DFT results

* hexagonal LiTaO₂ [No. 194]: r²SCAN average volume per atom 10 Å^3/atom
* tetragonal InAlN₂ [No. 122]: GGA-PBEsol average volume per atom 13 Å^3/atom